First-principles data

With DFT-r2SCAN, we obtain for In3AgAc2 [No. 8] an Im ε_inter at ħω = 3 eV of 17 and an Im ε_inter at ħω = 5 eV of 4.7.

With r2SCAN+rVV10, we obtain for RhBaAs [No. 198] a cell volume per atom of 24.6 Å³/atom.

Calculations on 2H-AlCuO2 (under biaxial strain of +1% in the (11-20) plane) with DFT-r2SCAN yield a strain perpendicular to the (11-20) plane of -0.511 %.

With DFT-r2SCAN, we obtain for Sn2Rh2SrBa [No. 99] a nearest-neighbour bond length d(Rh–Sn) of 2.67 Å, a nearest-neighbour bond length d(Sr–Rh) of 3.25 Å and a nearest-neighbour bond length d(Ba–Rh) of 3.46 Å.

With DFT-r2SCAN, we obtain for a (100) slab of Tl2PdBr2Cl4 [No. 139] (10.4 Å slab) an E_vac − E_CBM of 6.23 eV.

With r2SCAN+rVV10 shifted to the HSE06 gap, we obtain for PaAcS4 [No. 123] a static index of refraction (electronic only) of 2.82, a high-frequency dielectric constant of 7.96, an index of refraction at 589 nm of 3.39, a Δn (long-wavelength limit) of 0.109, an optical birefringence at 589 nm of 0.329 and an energy at which direct absorption first reaches 1 per micrometre of 2.11 eV.

Calculations on Ga3ZnMg3 [No. 12] with DFT-r2SCAN yield a bulk resistivity times mean free path along the axis where the product is largest of 23.2 ×10⁻¹⁶ Ω m².

With DFT-r2SCAN, we obtain for SnTa3 [No. 223] an unscreened plasma frequency of 3.9 eV, an rms Fermi velocity √⟨v_F²⟩ of 0.26 ×10⁶ m/s, a spin-summed density of states at the Fermi energy of 1.66 per eV per atom, an electron–phonon coupling constant λ of 2.05, a λtr of 2.33 and a phonon energy at 50% of the integrated transport EPC strength λtr of 10 meV.

Calculations on a zirconium-on-calcium antisite defect in Zr3Ca2O8 [No. 12] (defect formation energy minimized over growth conditions) with r2SCAN with HSE06 band edges (remark: further charges may be stable) yield an energy of defect formation with the Fermi level at the gap centre of -2.57 eV.

Calculations on AlAuCu [No. 107] with DFT-r2SCAN yield an elastic modulus c11 of 159 GPa, an elastic modulus c12 of 142 GPa, an elastic modulus c13 of 127 GPa, an elastic modulus c33 of 245 GPa, an elastic modulus c44 of 76.9 GPa and an elastic modulus c66 of 57.6 GPa.

Calculations on HfRu2Si [No. 225] (calculated at 600 K) with DFT-r2SCAN yield an ω at 50% κph accumulation of 103 cm^-1 and an ω at 90% κph accumulation of 215 cm^-1.

With r2SCAN, against HSE06's band edges, we obtain for interstitial H in MgCdSi2P4 [I-4] a donor ionization energy ΔED from the conduction band edge of 0.54 eV, a distance of the deepest charge transition level from the closer band edge of 0.54 eV, an acceptor level above the VBM of 1.57 eV and a formation energy of H_i⁺ at the VBM of 0.31 eV.